Calculated properties

We ran a learned potential, quasi-harmonic to first order, on a structure that the potential relaxed and DFT didn't on K3ScB2O6 (space group Pnnm) and found that its average linear thermal expansion coefficient at 300 K (machine-learning potential) is 8.4 ppm/K, its average Grüneisen parameter at 300 K from a machine-learning potential is 0.94, its thermal pressure coefficient αK_T at 300 K (MLIP) is 2.05 MPa/K, its linear thermal expansion coefficient along the a axis at 300 K from a machine-learning potential is -0.6 ppm/K, its αb (300 K, MLIP) is 24.1 ppm/K and its thermal expansion coefficient along the c axis at 300 K from a machine-learned potential is 1.8 ppm/K. When rhombohedral In₅NaS₃Se₅ (space group R3m, rhombohedral) is calculated with a learned potential, quasi-harmonic to first order, on a structure that the potential relaxed and DFT didn't, the average linear thermal expansion coefficient at 300 K (machine-learning potential) is 9.1 ppm/K, the MLIP-predicted mean CLTE, 300 K to 1000 K is 9.6 ppm/K, the average Grüneisen parameter at 300 K from a machine-learning potential is 1.04, the thermal pressure coefficient αK_T at 300 K (MLIP) is 1.61 MPa/K, the linear thermal expansion coefficient along the a axis at 300 K from a machine-learning potential is 9.8 ppm/K and the αb (300 K, MLIP) is 9.8 ppm/K. We ran a learned potential, quasi-harmonic to first order, on a structure that the potential relaxed and DFT didn't on SrCaTl6 (space group P4/mmm) and found that its average linear thermal expansion coefficient at 300 K (machine-learning potential) is 29.5 ppm/K, its average Grüneisen parameter at 300 K from a machine-learning potential is 2.43, its thermal pressure coefficient αK_T at 300 K (MLIP) is 3.58 MPa/K, its linear thermal expansion coefficient along the a axis at 300 K from a machine-learning potential is 25.9 ppm/K, its αb (300 K, MLIP) is 25.9 ppm/K and its thermal expansion coefficient along the c axis at 300 K from a machine-learned potential is 36.8 ppm/K. When tetragonal Al₂CuP₄Si (space group I-42m, tetragonal) is calculated with a learned potential, quasi-harmonic to first order, on a structure that the potential relaxed and DFT didn't, the average linear thermal expansion coefficient at 300 K (machine-learning potential) is 3.6 ppm/K, the average Grüneisen parameter at 300 K from a machine-learning potential is 0.56, the thermal pressure coefficient αK_T at 300 K (MLIP) is 1.02 MPa/K, the linear thermal expansion coefficient along the a axis at 300 K from a machine-learning potential is -9.3 ppm/K, the αb (300 K, MLIP) is -9.3 ppm/K and the thermal expansion coefficient along the c axis at 300 K from a machine-learned potential is 29.3 ppm/K.